Computed values

glassy Se43S39As18
functional: r²SCAN+rVV10
remark: a learned potential made the glass; this method failed its lab check; its conductivities tend to be low
Allen-Feldman thermal conductivity (100 K): 0.126 W/(m K)
Allen-Feldman thermal conductivity (150 K): 0.132 W/(m K)
Allen-Feldman thermal conductivity (200 K): 0.135 W/(m K)
Allen-Feldman thermal conductivity (250 K): 0.136 W/(m K)
Allen-Feldman thermal conductivity (400 K): 0.137 W/(m K)
Allen-Feldman thermal conductivity (500 K): 0.138 W/(m K)